DFT results

crystal  symmetry  method  energy offset to the valence-band maximum of the other spin channel [eV]
Fr3(SO4)2  C2/m  r²SCAN  0.25